Computed values

r2SCAN meta-GGA predicts that BaPd2GaAl in P4/nmm has a conventional cell volume (Z = 2) of 214.7 Å³.
MACE-MPA-0+D3(BJ) (machine-learned potential) gives monoclinic Se in P21/c, #14 a unit-cell volume (32 atoms) of 1003 Å³ and a volume per atom of 31.33 Å³.
OFR2 predicts that LaPtAsO6 in P312 has a cell volume of 116.3 Å³ and a number of formula units Z of 1.
HSE06 hybrid DFT gives tetragonal Mg-Ti-Ga compound MgTiGa2 in P4/mmm, #123 a unit cell volume of 64.91 Å³ and a number of atoms in the cell of 4.
r2SCAN meta-GGA predicts that orthorhombic RbTlAu2I4 (rubidium thallium gold iodide) in I222, #23 has a unit cell volume of 653.0 Å³, a number of formula units Z of 2 and a volume per atom of 40.82 Å³.
MACE-MPA-0 (machine-learned potential) gives tetragonal Cu-Al compound CuAl3 in I4/mmm, #139 a cell volume of 120.9 Å³ and a number of atoms in the cell of 8.
GGA-PBEsol gives orthorhombic O4SiW in Cmmm, #65 a unit cell volume of 112.7 Å³ and a number of formula units Z of 2.
HISS+SOC predicts that rhombohedral Sr-Au compound SrAu in R-3m, #166 has a unit cell volume (hexagonal axes, 12 atoms) of 439.4 Å³.
r2SCAN meta-GGA gives rhombohedral HgHfBr6 (mercury hafnium bromide) in R-3, #148 a conventional cell volume (hexagonal axes) of 728.8 Å³, a number of atoms in the cell of 24 and a volume per atom of 30.37 Å³.
DFT-LDA gives KNa2Cl3 in P-3m1 a conventional cell volume of 136.4 Å³ and a number of formula units Z of 1.
r2SCAN+U gives monoclinic Sr7Cu8CoO16 (strontium copper cobalt oxide) in Cm, #8 a unit cell volume of 827.5 Å³, a number of formula units Z of 2 and a volume per atom of 12.93 Å³.
r2SCAN meta-GGA predicts that La3Rh2Si3 in Cmcm has a volume of the conventional unit cell of 716.5 Å³ and a number of atoms in the cell of 32.
SG4 predicts that beta-Sn has a cell volume of 106.3 Å³, a number of atoms in the cell of 4 and a volume per atom of 26.57 Å³.
r2SCAN meta-GGA predicts that tetragonal ordered Ba0.5Sr0.5TiO3 in P4/mmm, #123 has a volume of the unit cell of 123.3 Å³, a number of atoms in the cell of 10 and a volume per atom of 12.33 Å³.
LAK predicts that Nb in Im-3m has a unit-cell volume (2 atoms) of 37.90 Å³.
r2SCAN meta-GGA gives tetragonal AsCuGa2S2 in I-4m2, #119 a unit cell volume (12 atoms) of 239.6 Å³.
GGA-PBEsol predicts that rock salt AgBr has a unit cell volume (Z = 4) of 183.5 Å³ and a volume per atom of 22.94 Å³.
HSE06 hybrid DFT predicts that tetragonal LuRu2P2 (lutetium ruthenium phosphide) in I4/mmm, #139 has a unit-cell volume (10 atoms) of 150.2 Å³ and a volume per atom of 15.02 Å³.
MACE-MPA-0 (machine-learned potential) gives tetragonal Co-Pt-Ni compound CoPt4Ni4 in I4/mmm, #139 a cell volume V (Z = 2) of 239.6 Å³ and a volume per atom of 13.31 Å³.
mBEEF predicts that rhombohedral GeN2Zn in R-3m, #166 has a volume of the conventional unit cell (hexagonal axes, 12 atoms) of 114.4 Å³ and a volume per atom of 9.536 Å³.
PET-OMat-S (machine-learned potential) predicts that orthorhombic ordered Ba0.5Sr0.5NiZnGe2 in C222, #21 has a unit cell volume of 398.2 Å³ and a number of atoms in the cell of 20.
GGA-PBEsol gives MnP-type TeZr a unit cell volume of 188.8 Å³ and a number of atoms in the cell of 8.
HSE06+D3 gives CuAsSe2 in Pnma a unit cell volume of 332.0 Å³ and a number of atoms in the cell of 16.
r2SCAN meta-GGA gives tetragonal TlCu2GaSe4 (thallium copper gallium selenide) in I-4, #82 a conventional cell volume (16 atoms) of 379.2 Å³.
r2SCAN+rVV10 predicts that triclinic F13Sb2 in P-1, #2 has a conventional cell volume of 206.5 Å³ and a number of atoms in the cell of 15.
r2SCAN meta-GGA gives B1 CTi a volume of the conventional unit cell of 81.05 Å³, a number of atoms in the cell of 8 and a volume per atom of 10.13 Å³.
PET-OMat-S (machine-learned potential) predicts that trigonal SrBa2Te3 (strontium barium telluride) in P-3m1, #164 has a unit cell volume (6 atoms) of 253.8 Å³.
GGA-PBEsol predicts that Li2CuAs in F-43m has a unit cell volume (16 atoms) of 206.1 Å³.
HSE06 hybrid DFT gives orthorhombic ordered Mg0.2Zn0.8Se0.8Te0.2 in Imm2, #44 a unit-cell volume (20 atoms) of 498.6 Å³.
GGA-PBE predicts that η-AuSn4 in Ccce, #68 has a unit cell volume of 524.2 Å³ and a number of atoms in the cell of 20.
GGA-PBE predicts that orthorhombic BaCdO2 (barium cadmium oxide) in Pnma, #62 has a unit cell volume (16 atoms) of 278.9 Å³.
HSEsol predicts that tetragonal Cs2AgCl4 (cesium silver chloride) in I4/mmm, #139 has a volume of the unit cell of 445.2 Å³ and a number of formula units Z of 2.